First-principles data

With r²SCAN, we obtain for ZrMn2As2 (No. 139) a magnetic moment of 1.3 μB per atom. With r2SCAN+U+rVV10, we obtain for Sr3Fe2O5Br2 (No. 139) a bulk over shear modulus of 1.49, a longitudinal sound speed of 4.59 km/s, a transverse sound speed of 2.73 km/s, a mean sound speed of 3.02 km/s, a Debye temperature of 353 K and a minimum lattice thermal conductivity of 0.86 W/(m K). With r²SCAN, we obtain for LaHfNbIr2 (No. 119) a field gradient Vzz (La) of 7.66 ×10²¹ V/m², a field gradient's asymmetry (La) of 0.00, a quadrupole coupling size (La) of 38.1 MHz, a highest NQR line (La) of 8.17 MHz and a field gradient's asymmetry (Hf) of 0.00. Calculations on Sn3As4 (No. 215) with r2SCAN+rVV10 yield a calculated band gap of 0.8 eV. With r²SCAN, we obtain for ordered ZnGe0.5Si0.5N2 (No. 82) an electron Frohlich coupling of 0.581, an electron polaron binding of 52 meV, an electron polaron mass of 0.30 m_e and a mean longitudinal polar phonon of 89 meV. With RPA@r2SCAN, we obtain for AgCdF3 (No. 221) a formation energy of -1.7 eV per atom. With r²SCAN, we obtain for Sc2RuSn2 (C2/m) a states at Fermi level with spin-orbit coupling of 0.45 per eV per atom. With a dielectric-dependent hybrid with spin–orbit coupling, we obtain for β-AlGaO3/β-(AlxGa1−x)2O3 (x = 0.625), strained to β-Al1.25Ga0.75O3 (001) an electron barrier from the first layer into the second of 0.221 eV, a calculated first layer's gap of 6.410 eV and a calculated second layer's gap of 6.701 eV.